HfCuIn [Cmcm] was studied in DFT-r2SCAN, where its unit cell volume equals 214.3 Å³ and its number of formula units Z equals 4.
Within MACE-MPA-0 (machine-learned potential), Sr2P [Fd-3m] is found to have a unit cell volume of 1982 Å³, a number of formula units Z of 16 and a volume per atom of 41.28 Å³.
SrLaPd2 [Amm2] was studied in DFT-r2SCAN, where its unit cell volume (8 atoms) equals 211.2 Å³.
Rb2LiAmBr6 [Fm-3m] was studied in r2SCAN+rVV10, where its volume of the unit cell equals 1322 Å³ and its number of formula units Z equals 4.
Y2CoTi2N5 [R-3m] was studied in DFT-r2SCAN, where its volume of the unit cell (hexagonal axes) equals 372.3 Å³ and its number of atoms in the cell equals 30.
Within PET-OMat-S (machine-learned potential), HfV2C2Si [P3m1] is found to have a unit-cell volume of 72.45 Å³ and a number of atoms in the cell of 6.
Zr2SnGeO8 [I-42m] was studied in DFT-PBEsol, where its unit cell volume equals 261.2 Å³ and its number of formula units Z equals 2.
KPd2Sb2 [C2/m] was studied in r2SCAN+rVV10, where its unit cell volume (Z = 2) equals 243.7 Å³.